Simulation summary

MgGe2O4 [Imma] was studied in MACE-MPA-0 (machine-learned potential), where its unit cell volume equals 338.2 Å³ and its number of formula units Z equals 4.
Within r²SCAN+rVV10, GeBrCl2 [P4/mmm] is found to have a unit cell volume of 120.9 Å³ and a number of atoms in the cell of 4.
Fe5Co2 [Fmmm] was studied in EAM (force field), where its unit cell volume equals 322.5 Å³ and its number of atoms in the cell equals 28.
Nb4P3N [P63/mmc] was studied in r²SCAN+rVV10, where its unit cell volume (Z = 4) equals 464.3 Å³ and its volume per atom equals 14.51 Å³.
Within HISS, ZrPdGa [Cm] is found to have a unit cell volume (6 atoms) of 102.1 Å³.
Within r²SCAN+D3(BJ)-ATM, Ca2TaN3 [C2/c] is found to have a unit cell volume (Z = 4) of 364.6 Å³.
Sn3S4Te2 [C2/m] was studied in HSE06+D3(BJ), where its unit cell volume equals 457.9 Å³ and its number of formula units Z equals 2.
Sr3CuFe2O6 [P4/mmm] was studied in DFT-PBE, where its unit cell volume (12 atoms) equals 165.2 Å³.
Within EAM (force field), Zr3Ti2Al3 [C2] is found to have a unit cell volume of 319.4 Å³ and a number of atoms in the cell of 16.
B1 LiBr was studied in MS2, where its unit cell volume (Z = 4) equals 160.3 Å³ and its volume per atom equals 20.04 Å³.
Cs2TlInF6 [Fm-3m] was studied in DFT-r2SCAN, where its unit cell volume (Z = 4) equals 846.0 Å³.
Na6Se2O8FCl [Fm-3m] was studied in PBE+D4, where its unit cell volume equals 1133 Å³ and its number of atoms in the cell equals 72.
Within DFT-PBE, rock-salt HfC [Fm-3m] is found to have a unit cell volume of 101.1 Å³ and a number of formula units Z of 4.
beta-HgS was studied in DFT (LDA), where its unit cell volume (Z = 4) equals 197.3 Å³.
BiVS2Se2 [Pm] was studied in PBE+D3(BJ), where its unit cell volume (Z = 1) equals 133.5 Å³ and its volume per atom equals 22.25 Å³.
Ca2Pt3O8 [R-3m] was studied in DFT-r2SCAN, where its unit cell volume (hexagonal axes, 39 atoms) equals 515.2 Å³.
CrMoO6 [P4/mmm] was studied in DFT-PBEsol, where its unit cell volume (Z = 1) equals 101.1 Å³.
Within optB86b-vdW, ZrTe3 [P21/m] is found to have a unit cell volume (Z = 2) of 232.1 Å³.
Within r²SCAN+rVV10, NiPdSi4 [P4/mmm] is found to have a unit cell volume of 86.22 Å³ and a number of atoms in the cell of 6.
Na5FeO3 [Ama2] was studied in DFT-r2SCAN, where its unit cell volume equals 541.4 Å³ and its number of formula units Z equals 4.
Within PET-MAD-S 1.6 (machine-learned potential), InB2Al4N7 [R3m] is found to have a unit cell volume (hexagonal axes) of 411.9 Å³ and a number of formula units Z of 3.
Within DFT-HSE06, alpha-quartz GeO2 [P3121] is found to have a unit cell volume (Z = 3) of 126.7 Å³ and a volume per atom of 14.08 Å³.
Within DFT (LDA), TiWN2 [Pmm2] is found to have a unit cell volume of 38.02 Å³ and a number of formula units Z of 1.
fluorite-type CoSi2 was studied in DFT (LDA), where its unit cell volume equals 147.7 Å³ and its number of atoms in the cell equals 12.
Within DFT-r2SCAN, SrSbS2Cl [C2/m] is found to have a unit cell volume (Z = 4) of 584.0 Å³.
Within r²SCAN+D3(BJ), PrHI2 [P63/mmc] is found to have a unit cell volume of 228.3 Å³, a number of formula units Z of 2 and a volume per atom of 28.54 Å³.
CuMnCrO4 [P4122] was studied in r²SCAN+U, where its unit cell volume equals 287.8 Å³ and its number of formula units Z equals 4.
Ac4Cd4As3PO4 [I4mm] was studied in DFT-PBEsol, where its unit cell volume (Z = 2) equals 675.0 Å³ and its volume per atom equals 21.09 Å³.
cubic SrTiO3 was studied in DFT-PBE, where its unit cell volume (Z = 1) equals 61.22 Å³.
V2PdCu [P4/mmm] was studied in DFT (LDA), where its unit cell volume equals 50.37 Å³, its number of atoms in the cell equals 4 and its volume per atom equals 12.59 Å³.
Zr3Zn4Si2 [P-62m] was studied in OFR2, where its unit cell volume (Z = 1) equals 145.9 Å³ and its volume per atom equals 16.21 Å³.
La3BiO3 [C2/m] was studied in MACE-MPA-0 (machine-learned potential), where its unit cell volume (Z = 4) equals 635.0 Å³.